First-principles data

Calculations on Ta5Pt (C2/m) (+1.5% biaxial strain in the (100) plane) with r2SCAN yield a longest Ta–neighbour distance in the first coordination sphere of 3.423 Å and a lattice strain perpendicular to the (100) planes of -1.642 %.